{"compound": "La2AlSe5", "space_group": "P1", "method": "r²SCAN+rVV10", "volume of the unit cell [Å³]": 413.0, "number of formula units Z": 2}
{"compound": "Co1 Mn2 Pt1", "space_group": "I-4m2", "method": "DFT (r2SCAN)", "volume of the unit cell (Z = 2) [Å³]": 113.0, "volume per atom [Å³]": 14.13}
{"compound": "Cu1 F1 H1 O1", "space_group": "Cc", "method": "r²SCAN+rVV10", "volume of the unit cell (16 atoms) [Å³]": 157.1}
{"compound": "Co3 Fe1 Ni3", "space_group": "R3m", "method": "DFT (r2SCAN)", "volume of the unit cell (hexagonal axes) [Å³]": 227.1, "number of formula units Z": 3}